Simulation summary

Formula  Symmetry  Functional  Result
rhombohedral IrCo₃Si₄  R3  DFT (PBE)  unit cell volume (hexagonal axes) 279.1 Å³; number of atoms in the cell 24; volume per atom 11.63 Å³
monoclinic Sn₂(SO₄)F₂  C2/c  r2SCAN+rVV10  unit cell volume 536.0 Å³; number of atoms in the cell 36
orthorhombic PdPtInPb  Cmcm  DFT (r2SCAN)  unit cell volume (Z = 4) 314.6 Å³; volume per atom 19.66 Å³
NaCaAt3  P63/mmc  LAK  unit cell volume 493.1 Å³; number of formula units Z 2
trigonal Ni₇Al₂O₁₀  P3̄m1  r2SCAN+U  unit cell volume 182.6 Å³; number of atoms in the cell 19
Y2AuZn  Pm  DFT (r2SCAN)  unit cell volume 94.00 Å³; number of atoms in the cell 4
vacancy-ordered double perovskite Cs2SnCl6  Fm-3m  PET-OMat-S (machine-learned potential)  unit cell volume 1245 Å³; number of atoms in the cell 36
zinc blende BePo  -  revTPSS  unit cell volume 200.6 Å³; number of atoms in the cell 8; volume per atom 25.07 Å³
Be2Si2AsP3  C2  HSEsol  unit cell volume 269.8 Å³; number of formula units Z 2; volume per atom 16.86 Å³
Sc4Ru3Fe  I4/mmm  DFT (r2SCAN)  unit cell volume (16 atoms) 264.4 Å³
BaCa3Zr4O12  P-42m  DFT (r2SCAN)  unit cell volume 272.6 Å³; number of formula units Z 1; volume per atom 13.63 Å³
hexagonal Na₄LiAl₂P  P6̄m2  LAK  unit cell volume 173.4 Å³; number of formula units Z 1